{"formula": "As2P", "sg": "P1", "xc": "r2SCAN", "unit cell volume [Å³]": 139.5, "number of formula units Z": 2, "volume per atom [Å³]": 23.25}
{"formula": "LaSnPb₂", "sg": "P4/mmm, #123", "xc": "PBEsol", "conventional cell volume (4 atoms) [Å³]": 112.6, "volume per atom [Å³]": 28.14}
{"formula": "calcium fluoroberyllate", "sg": "I4₁/a, #88", "xc": "PBE", "unit cell volume [Å³]": 271.7, "number of atoms in the cell": 24}
{"formula": "In₄GaAlN₆", "sg": "P3, #143", "xc": "LAK", "unit cell volume [Å³]": 172.1, "number of atoms in the cell": 12}
{"formula": "WTeMo₂O₁₂", "sg": "Cm, #8", "xc": "optB88-vdW", "unit cell volume (32 atoms) [Å³]": 462.3}
{"formula": "Sr₂CaZn", "sg": "P4/mmm, #123", "xc": "r2SCAN", "unit-cell volume [Å³]": 155.6, "number of formula units Z": 1}
{"formula": "BaSrTiO₄", "sg": "Pnma, #62", "xc": "r2SCAN", "volume of the conventional unit cell [Å³]": 404.0, "number of formula units Z": 4}
{"formula": "La₂TiNiO₆", "sg": "Fm3̄m, #225", "xc": "PET-OMat-S (machine-learned potential)", "volume of the unit cell (40 atoms) [Å³]": 485.2}
{"formula": "CsGeB₃O₇", "sg": "Pna2₁, #33", "xc": "PBE+D3", "cell volume V [Å³]": 669.6, "number of formula units Z": 4}
{"formula": "Cu₂PdO₂", "sg": "P2/m, #10", "xc": "r2SCAN+U", "unit cell volume (Z = 1) [Å³]": 84.50, "volume per atom [Å³]": 16.90}
{"formula": "Tl₄SnSe₃", "sg": "I4/mcm, #140", "xc": "PBE", "unit-cell volume (Z = 4) [Å³]": 939.2, "volume per atom [Å³]": 29.35}
{"formula": "VMoGe₄", "sg": "P2₁/m, #11", "xc": "PET-MAD-S 1.6 (machine-learned potential)", "conventional cell volume (Z = 2) [Å³]": 183.8}
{"formula": "W₂CCl₂", "sg": "R3̄m, #166", "xc": "r2SCAN+rVV10", "cell volume (hexagonal axes) [Å³]": 249.6, "number of formula units Z": 3}
{"formula": "MoNb₅N₆", "sg": "P6̄2m, #189", "xc": "LDA", "volume of the unit cell (12 atoms) [Å³]": 122.0}
{"formula": "AuSnTe", "sg": "P213", "xc": "r2SCAN+rVV10", "cell volume V [Å³]": 310.1, "number of formula units Z": 4, "volume per atom [Å³]": 25.84}
{"formula": "In₄NP₂As", "sg": "R3m, #160", "xc": "PBEsol", "conventional cell volume (hexagonal axes, Z = 3) [Å³]": 561.8}
{"formula": "Ga2PSb", "sg": "P-4m2", "xc": "PET-MAD-S 1.6 (machine-learned potential)", "unit cell volume [Å³]": 97.27, "number of atoms in the cell": 4}
{"formula": "CoCu3", "sg": "Pm-3m", "xc": "PET-OMat-S (machine-learned potential)", "unit cell volume [Å³]": 46.53, "number of atoms in the cell": 4}
{"formula": "Mg4TiN4", "sg": "P-1", "xc": "r2SCAN", "unit cell volume [Å³]": 213.7, "number of formula units Z": 2}
{"formula": "InWO3", "sg": "C2/m", "xc": "r2SCAN", "cell volume V [Å³]": 849.0, "number of formula units Z": 12}
{"formula": "CaK2Se2", "sg": "P-3m1", "xc": "PET-OMAD-S (machine-learned potential)", "unit-cell volume [Å³]": 154.0, "number of formula units Z": 1}
{"formula": "Ca₂MgRhO₆", "sg": "R3̄, #148", "xc": "PBEsol", "remark": "not the ground state; doubtful", "unit cell volume (hexagonal axes, Z = 3) [Å³]": 337.8}
{"formula": "ScTa₂NbRe₂", "sg": "Cm, #8", "xc": "PBE", "cell volume V (Z = 2) [Å³]": 218.0}
{"formula": "InGaAl₁₀N₁₀As₂", "sg": "P1, #1", "xc": "MACE-MPA-0 (machine-learned potential)", "unit cell volume [Å³]": 307.2, "number of atoms in the cell": 24}